## Nb5MoC3B3 (space group P3m1)
PBE results
cell volume per atom: 11.6 Å³ per atom